First-principles data

Crystal	Symmetry	Case	Functional	Remark	Result
Li6CuB4O10	P-1, No. 2	at 300 K	r2SCAN	-	phonon frequency below which 50% of the heat is carried 70 cm⁻¹; phonon frequency below which 90% of the heat is carried 247 cm⁻¹
CsLi2P	Pmmn, No. 59	-	r2SCAN+rVV10	-	Li–P nearest-neighbor distance 2.52 Å; Cs–Li nearest-neighbor distance 3.45 Å
HfAl5	Cmmm, No. 65	-1% uniaxial strain along [001]	PET-OMat-S (machine-learned potential)	-	volume per atom 17 Å³ per atom
Cs4AgBr2Cl	P2/m, No. 10	-	r2SCAN+rVV10	-	EFG Vzz (Ag) 0.44 ×10²¹ V/m²; (Vxx − Vyy)/Vzz at the Ag site 0.43; EFG Vzz (Cl) -0.21 ×10²¹ V/m²; (Vxx − Vyy)/Vzz at the Cl site 0.14; absolute value of the nuclear quadrupole coupling constant of chlorine 0.422 MHz; maximum chlorine nuclear quadrupole resonance (NQR) frequency 0.212 MHz
rock-salt LaS	Fm-3m, No. 225	-	r2SCAN	-	shear modulus 41 GPa; Young's modulus E 107 GPa
TlFeTiS3	P-1, No. 2	-	r2SCAN shifted to the HSE06 gap	-	calculated optical absorption onset relative to Eg 0.01 eV; lowest photon energy with direct absorption coefficient α_dir ≥ 10 μm⁻¹ 1.20 eV; optical absorption coefficient for vertical transitions at a wavelength of 589 nm 15 per μm; ideal solar cell efficiency for a 0.5 μm thick absorber with direct absorption only 33.1 %
Sc2Cu2Sn	P4/mbm	-	LAK	doubtful	D(E) averaged from about 0.2 eV below to about 0.2 eV above EF 0.395 states/eV per atom
BaMn3(CO3)4	R32, No. 155	-	r2SCAN+U	-	volume per atom 12 Å³ per atom
AgTi2S4	Fd-3m, No. 227	-	r2SCAN	-	Ag–S nearest-neighbor distance 2.44 Å; Ti–S nearest-neighbor distance 2.46 Å
Rb2Ni3S4	Fmmm, No. 69	at 300 K	r2SCAN	-	lattice thermal conductivity (kL) 3.1 W/m-K; kL (no isotope scattering) 3.2 W/m-K; lattice contribution to the thermal conductivity with 100 nm grains 2.6 W/m-K; thermal diffusivity of the lattice 1.8 mm²/s; volumetric heat capacity at constant volume 1.68 MJ/(m³ K); anharmonic phonon linewidth as a percentage of phonon frequency (weighted by heat capacity) 1.3
VAs	I41md	-	MS1	-	volume per atom 15 Å³ per atom
Co2AlSi2	P-3m1, No. 164	+1% biaxial strain in the (0001) plane	HSE06	-	volume per atom 12 Å³ per atom
LaY2ZrN4	P2/m, No. 10	-	r2SCAN	-	volume-normalised absorption cross-section of a small spherical particle in water over 400–700 nm 7.4 μm²/μm³; volume-normalised absorption cross-section of a small spherical particle in water over 700–1350 nm 27 μm²/μm³
orthorhombic iron diphosphide (101) deposited on cubic gallium arsenide (100)	-	-	r2SCAN+rVV10 with HSE06 band edges	-	valence band offset (film relative to the substrate) -0.407 eV; conduction band offset (film relative to the substrate) -0.0988 eV
stannite Cu2CdSiTe4	-	-	HSE06	-	calculated energy gap 1.3 eV
ordered Hg0.25Zn0.75Te	P-43m, No. 215	-	r2SCAN+rVV10	-	calculated energy gap 1.1 eV
Hf5OsGe3	P63/mcm	gap: HSE06, wavelength: 365, period: 100, width: 30, height: 150	PBEsol, with independent particles	-	n (film, λ = 365 nm) 2.90; film extinction coefficient at 365 nm 2.76
VGa3	I4/mmm, No. 139	(100) face, 9.2 Å film	PBEsol	-	D(E) averaged from about 0.2 eV below to about 0.2 eV above EF 0.652 states/eV per atom
BaPtBi	P-6m2	-	r2SCAN+rVV10	-	shear modulus 20 GPa; Young's modulus E 54 GPa
Sc3NiGa3Si2	P31m	neutral Ni-on-Si antisite, 27-atom cell, from the pure elements	HSE06	doubtful: it includes the strain energy of another functional's geometry	energy of formation -0.5 eV
Ba3MgW2O9	C2, No. 5	-	r2SCAN+U	-	average QTAIM atomic volume of Ba 21.1 Å^3; average QTAIM atomic volume of Mg 4.7 Å^3; average QTAIM atomic volume of W 9.6 Å^3; average QTAIM atomic volume of O 12.8 Å^3
GaMoO4	I41md, No. 109	-	r2SCAN+U	-	shear modulus 105 GPa; Young's modulus E 271 GPa; transverse contraction ratio 0.30; crystal density 5.99 g/cm³; bulk modulus under hydrostatic loading 221 GPa; universal anisotropic index 0.61
PdRhGeO6	P42nm	-	r2SCAN shifted to the HSE06 gap	-	refractive index extrapolated to infinite wavelength 3.27; optical dielectric constant 10.7; real refractive index (589 nm) 2.26; double refraction at long wavelengths 0.169; birefringence at 589 nm 0.731; lowest photon energy with direct absorption coefficient α_dir ≥ 1 μm⁻¹ 1.56 eV
InGe2SbTe5	P3m1, No. 156	-	r2SCAN+rVV10	-	density of states at the Fermi level 0.33 per eV per atom